Simulation summary

Formula & Symmetry & Case & Theory & Remark & Result \\
\hline
CuCoAlO4 & P4122 & - & r2SCAN+U & - & O c-axis RMS displacement at 298 K 0.066 angstrom; rms vibrational amplitude of oxygen in a direction perpendicular to c at 298 K 0.066 angstrom \\
VTeCl & C2/m & - & PBEsol+DMFT & - & largest lasting magnetic moment of any d shell in the paramagnetic regime 0.693 μB; largest instantaneous d-shell magnetic moment 2.022 μB \\
Ag5Zn2Sn & Immm & - & DFT-r2SCAN & - & reflectance (λ = 450 nm) 75 %; reflectance (λ = 550 nm) 79 %; reflectance (λ = 633 nm) 80 %; reflectance (λ = 650 nm) 80 % \\
P-4m2 InGaP2(112) [zincblende (110)] on I-42d CdSiAs2(110), fit 3 & - & - & r2SCAN+rVV10 & - & reversible work per unit area to separate the interface into two free surfaces 1.62 J m⁻²; closest atomic contact across the interface 2.29 angstrom; potential energy step across the interfacial dipole layer 0.05 eV \\
ScTaCo2Bi2 & I-42d & - & DFT-PBEsol & - & calculated VBM–CBM gap 0.9 eV \\
Li2USnTe4 & P2/m & - & r2SCAN+rVV10 & - & total magnetic moment per atom 0.0 μB per atom \\
Y8PtIn3 & P63mc & - & DFT-r2SCAN & - & mean atomic volume 28 Å³ per atom \\
In₀.₉Sn₀.₁O₁.₅₅ glass & - & - & r2SCAN+rVV10 & a learned potential made the glass; this method failed its lab check; its conductivities tend to be low & Allen–Feldman thermal conductivity κ_AF at T = 600 K 0.912 W/mK \\
As₄₂Ge₁₃Se₂₀Te₂₅ glass & - & - & r2SCAN+rVV10 & a learned potential made the glass & mass per unit volume 4.93 g/cm³ \\
Ga₂Al₃P₂Sb₃ & R3m & - & r2SCAN+SOC & - & CBM effective mass 0.22 m_e \\
3C-silicon carbide & - & O(C)-O(C) pair & DFT-r2SCAN & - & metastable (4+/3+) charge transition level above the VBM 0.71 eV; metastable (3+/2+) charge transition level above the VBM -0.04 eV \\
YZr₃C₂O₂ & R3̄m & - & DFT-r2SCAN & - & bulk modulus B 192 GPa \\
Zn₂SnSiN₄ & I4̄ & - & DFT-r2SCAN & - & m_e* in the ab plane 0.22 m_e; m_e* along c 0.23 m_e \\
La₂NI₃ & C2/m & - & r2SCAN+rVV10 & - & m*_DOS,h 8.1 m_e; VB effective density of states at 300 K 5.8e+20 per cm³; energy separation between the two highest valence bands 0.02 eV \\
BaCo(PO₄)₂ & R3̄ & - & r2SCAN+U & - & ΔE_f -2.3 eV per atom \\
ilmenite sodium niobate & - & - & r2SCAN shifted to the HSE06 gap & - & n(E ⊥ c) at 589 nm 2.08; RI at 589 nm (along c) 1.86 \\
YPt₄Zn₂Al & R3̄m & - & DFT-r2SCAN & - & spectral width of the hyperbolic regime 0.00 eV; mean imaginary part of the interband dielectric function from 800 to 2500 nm 41 \\
Ba2(AsO4)F & C2/m & - & r2SCAN+rVV10 & - & mean atomic volume 16 Å³ per atom \\
Li₂NaZnF₆ & I4/m & - & DFT-HSE06 & - & lowest optical phonon frequency at Γ (imaginary shown as negative) -250.1 cm-1 \\
Mg₅Pd₂Pt & Pbam & - & DFT-r2SCAN & - & Pd 4d PDOS at E_F (states/eV/Pd atom) 0.11; Pt 5d PDOS at E_F (states/eV/Pt atom) 0.12 \\
InGeIrO6 & P-31c & at 300 K & DFT-r2SCAN & - & median mean free path Λ of thermal energy carriers 65 nm; κ-weighted median phonon speed 2.9 km/s; median phonon lifetime (heat-carrying modes) 21 ps \\
Mn₃FeAl₄ & P4/mmm & - & DFT-PBEsol & - & lattice constant a 2.825 angstrom; length of lattice vector c 12.24 angstrom \\
Cr2VO5 & I41/amd & - & r2SCAN+U & - & frequency of the highest phonon mode 885 cm-1; average phonon frequency 407 cm-1; Debye temperature θ_D from the average phonon frequency 782 K; max. phononic bandgap width 136 cm-1; zero-point vibrational energy 75.8 meV per atom; specific heat capacity at constant volume c_V (T = 298 K) 0.613 J g⁻¹ K⁻¹ \\
ilmenite-type lithium niobate & R3̄ & point defect Oᵢ & DFT-HSE06 & - & (+/0) charge transition level above the VBM 1.51 eV; (+/0) charge transition level below the CBM 3.98 eV; (0/2-) charge transition level above the VBM 3.55 eV; (0/2-) charge transition level below the CBM 1.95 eV \\
HgMoO4 & I41/a & (112) surface, on: cation & r2SCAN+U & - & E_ads(H₂O) on a metal or metalloid ion -0.80 eV; E_ads(NH₃) on a metal or metalloid ion -1.19 eV; cation-site adsorption energy of H₂O relative to that of NH₃ 0.39 eV \\
ZrTeS & R3m & - & r2SCAN+rVV10 & - & DOS at the Fermi level 0.065 per eV per atom \\
Si(SO₄)₂ & C2/c & - & DFT-r2SCAN & - & electronic contribution to the dielectric constant from r2SCAN 2.35 \\
Ge₇Sn/P₂Si₂O₉ interface & - & - & DFT-r2SCAN & a learned potential made the glass; this method failed its lab check & dielectric layer mass density 2.057 g/cm³; high-frequency dielectric constant of the insulator 2.039 \\
metaarsenic acid & P2₁/c & - & DFT-HSE06 & - & calculated lowest direct bandgap 6.07 eV; theoretical density 3.05 g/cm³; decomposition energy (negative if stable) 11 meV per atom \\
AgZnFeF₆ & P3̄1c & - & r2SCAN+U & - & specific heat capacity at constant volume c_V (T = 298 K) 0.566 J g⁻¹ K⁻¹ \\
Lu₈Y₇MnO₂₄ & C2/m & - & r2SCAN0 & the magnetic order is undecided & total magnetic moment per atom 0.1 μB per atom \\
Li₂Mg₅H₁₂ & C2/m & - & DFT-r2SCAN & - & CBM effective mass 0.47 m_e \\